Computed values

Within HSE06, tetragonal HfGeSe [#129] is found to have a calculated Eg^SOC of 0.00 eV.

Within r2SCAN, Y3RhPt2Zn3 [P-62m] is found to have a calculated Eg^SOC of 0.00 eV.